According to r²SCAN+rVV10, non-crystalline Si10B78H12 (at.%, ρ = 2.146 g/cm³) (remark: a learned potential made the glass; this method failed its lab check; its conductivities tend to be low) has a Allen-Feldman thermal conductivity at 300 K of 0.973 W/(m K) and a thermal diffusivity at 300 K of 0.415 mm²/s. At the r²SCAN+rVV10 level, non-crystalline Ge14Te46Se40 (remark: a learned potential made the glass; this method failed its lab check; its conductivities tend to be low) shows a Allen-Feldman thermal conductivity at 300 K of 0.128 W/(m K) and a thermal diffusivity at 300 K of 0.107 mm²/s. According to r²SCAN+rVV10, non-crystalline Zr0.54La0.46O1.493N0.185 (remark: a learned potential made the glass; this method failed its lab check; its conductivities tend to be low) has a Allen-Feldman thermal conductivity at 300 K of 0.812 W/(m K) and a thermal diffusivity at 300 K of 0.360 mm²/s. According to r²SCAN+rVV10, non-crystalline Si0.82Al0.18O1.319N0.394 (remark: a learned potential made the glass; this method failed its lab check; its conductivities tend to be low) has a Allen-Feldman thermal conductivity at 300 K of 1.01 W/(m K) and a thermal diffusivity at 300 K of 0.543 mm²/s. At the r²SCAN+rVV10 level, amorphous Sb25Te38Se37 (remark: a learned potential made the glass; this method failed its lab check; its conductivities tend to be low) shows a Allen-Feldman thermal conductivity at 300 K of 0.153 W/(m K) and a thermal diffusivity at 300 K of 0.125 mm²/s. At the r²SCAN+rVV10 level, amorphous Si41Ca25B19Al15 oxide (remark: a learned potential made the glass; this method failed its lab check; its conductivities tend to be low) shows a Allen-Feldman thermal conductivity at 300 K of 0.806 W/(m K) and a thermal diffusivity at 300 K of 0.413 mm²/s. According to r²SCAN+rVV10, non-crystalline 52.7Al2O3·25.9Y2O3·21.4HfO2 (remark: a learned potential made the glass; this method failed its lab check; its conductivities tend to be low) has a Allen-Feldman thermal conductivity at 300 K of 0.976 W/(m K) and a thermal diffusivity at 300 K of 0.407 mm²/s. At the r²SCAN+rVV10 level, non-crystalline 88.3TiO2·11.7Al2O3 (remark: a learned potential made the glass; this method failed its lab check; its conductivities tend to be low) shows a Allen-Feldman thermal conductivity at 300 K of 1.25 W/(m K) and a thermal diffusivity at 300 K of 0.482 mm²/s. At the r²SCAN+rVV10 level, non-crystalline 40.2In2O3·34.6Ga2O3·12.1Al2O3·13.1ZnO (remark: a learned potential made the glass; this method failed its lab check; its conductivities tend to be low) shows a Allen-Feldman thermal conductivity at 300 K of 0.780 W/(m K) and a thermal diffusivity at 300 K of 0.308 mm²/s.